Simulation summary

[r2SCAN+rVV10] monoclinic AlPSe4 in C2/c: effective mass of electrons in the [10−1] direction = 0.53 m0, electron effective mass along an axis tilted 2 degrees from [101] = 1.0 m0, electron effective mass me* along the b direction = 1.3 m0
[r2SCAN+rVV10] tetragonal ordered Cs0.5Rb1.5Te in P-4m2: me* in the ab plane = 0.32 m0, electron effective mass me* along the c direction = 0.33 m0